DFT results

amorphous Co82B12Si6 by DFT (r2SCAN) (remark: a learned potential made the glass) -> density 8.298 g/cm^3, average coordination number 12.175, average bond length 2.438 Å, energy of formation 0.027 eV atom⁻¹
YInAl2N4 (space group C2/m) by DFT (r2SCAN) -> density 5.969 g/cm^3, mean nearest-neighbor separation 2.122 Å, lattice parameter a 10.49 Å, unit-cell edge length b 3.141 Å, unit-cell parameter c 5.380 Å, lattice parameter β (conventional cell) 99.99 degrees
Ga4OSe4 (space group P-3m1) by DFT (r2SCAN) -> density 4.64 g/cm^3, ΔE vs. competing phases 58 meV atom⁻¹, atomisation energy per atom 3.60 eV atom⁻¹
glassy Si0.61Y0.39O0.604N0.801 by r²SCAN+rVV10 (remark: a learned potential made the glass) -> density 3.96 g/cm^3
CsNi2As2 (space group I4/mmm) by r²SCAN+rVV10 -> density 5.96 g/cm^3, atomisation energy per atom 3.80 eV atom⁻¹, N(E_F) 0.482 per eV per atom
Sn4Sb3 (space group R-3m, rhombohedral) by rev-vdW-DF2 -> density 6.68 g/cm^3, ΔE vs. competing phases -14 meV atom⁻¹, N(E_F) 0.34 per eV per atom
ThSi2-type yttrium disilicide (space group I4_1/amd, tetragonal) by DFT (r2SCAN) -> density 4.18 g/cm^3, ΔE vs. competing phases 78 meV atom⁻¹, atomisation energy per atom 5.05 eV atom⁻¹, N(E_F) 0.42 per eV per atom; vs lab value: density 4.39 g/cm³ (tetragonal, theoretical density)
Bi2Mo2O7 (space group Cc, monoclinic) by r²SCAN+U -> density 7.97 g/cm^3, ΔE vs. competing phases 4 meV atom⁻¹
Se4TeO (space group C2) by rev-vdW-DF2 -> density 4.928 g/cm^3, lattice parameter a 9.430 Å, unit-cell edge length b 9.497 Å, lattice parameter β (conventional cell) 93.58 degrees
an amorphous solid of 70.0% TeO2, 30.0% B2O3 by moles by r²SCAN+rVV10 (remark: a learned potential made the glass) -> density 4.49 g/cm^3
ZnSnO (space group P1, triclinic) by r²SCAN+rVV10 -> density 5.54 g/cm^3, ΔE vs. competing phases 195 meV atom⁻¹, atomisation energy per atom 3.58 eV atom⁻¹, N(E_F) 0.02 per eV per atom
glassy Si16As22Se62 by r²SCAN+rVV10 (remark: a learned potential made the glass) -> density 3.825 g/cm^3, modulus of elasticity 13.454 GPa, average coordination number 2.543, average bond length 2.359 Å, energy of formation -0.223 eV atom⁻¹